Simulation summary

With r2SCAN+D4, we obtain for Pt2SbTe2 (space group P63/mmc, hexagonal) a formation energy from the elements of -0.42 eV/atom.